DFT results

Crystal  Symmetry  Functional  Result
gold rhodium selenide (AuRh2Se4)  #227  r²SCAN  energy above hull 33 meV/atom; cohesive energy 3.90 eV/atom; states at Fermi level 0.62 per eV per atom; unenhanced Sommerfeld coefficient 10.29 mJ/(mol K²); density 8.17 g/cm³; formation energy with spin-orbit coupling -0.412 eV/atom
Sr2Pt4InGe3  P-4m2  r²SCAN  energy above hull 28 meV/atom; cohesive energy 4.87 eV/atom; states at Fermi level 0.51 per eV per atom; unenhanced Sommerfeld coefficient 12.0 mJ/(mol K²); density 10.45 g/cm³; formation energy with spin-orbit coupling -0.806 eV/atom
Y-Zr compound YZr3  #194  r²SCAN  energy above hull 77 meV/atom; cohesive energy 5.22 eV/atom; states at Fermi level 0.68 per eV per atom; unenhanced Sommerfeld coefficient 6.44 mJ/(mol K²); density 5.94 g/cm³
yttrium cadmium germanide (Y2CdGe2)  #127  r²SCAN  specific heat at 300 K 0.284 J/(g K); electrons part of heat capacity 1.0 J/(mol K)
V-W-Pt compound VWPt6  #187  r²SCAN  energy above hull 35 meV/atom; cohesive energy 6.22 eV/atom; states at Fermi level 0.54 per eV per atom; unenhanced Sommerfeld coefficient 10.16 mJ/(mol K²); density 19.38 g/cm³; formation energy with spin-orbit coupling -0.360 eV/atom
PbFCl-type lanthanum fluorosulfide (LaSF)  -  r²SCAN  entropy at 298.15 K 87.60 J/(mol K)
manganese cobalt silicide (Mn3Co8Si5)  #221  a learned potential, harmonic, at constant volume, without any electrons' part, on a structure that the potential relaxed and DFT didn't  harmonic heat capacity at 298 K by a learned potential 350 J/(mol K)
niobium vanadium sulfide (Nb4VS8)  #194  r²SCAN  energy above hull 0.0 meV/atom; cohesive energy 5.53 eV/atom; states at Fermi level 0.36 per eV per atom; unenhanced Sommerfeld coefficient 11.2 mJ/(mol K²); density 4.76 g/cm³
Sr3PdGa3Ge2  P-62m  r²SCAN  energy above hull 129 meV/atom; cohesive energy 3.44 eV/atom; states at Fermi level 0.43 per eV per atom; unenhanced Sommerfeld coefficient 9.09 mJ/(mol K²); density 5.79 g/cm³
Sr-Pt-Al compound Sr2Pt3Al9  #15  r²SCAN  energy above hull 11 meV/atom; cohesive energy 4.59 eV/atom; states at Fermi level 0.17 per eV per atom; unenhanced Sommerfeld coefficient 5.5 mJ/(mol K²); density 6.73 g/cm³; formation energy with spin-orbit coupling -0.800 eV/atom
BiCu6Ca6SbP4  #38  r2SCAN, harmonic, at constant volume  harmonic heat capacity at 298 K by r2SCAN 421 J/(mol K)
Ni-Au-Zn compound Ni6AuZn2  #12  r²SCAN  energy above hull 57 meV/atom; cohesive energy 3.87 eV/atom; states at Fermi level 0.93 per eV per atom; unenhanced Sommerfeld coefficient 19.62 mJ/(mol K²); density 10.64 g/cm³; formation energy with spin-orbit coupling -0.067 eV/atom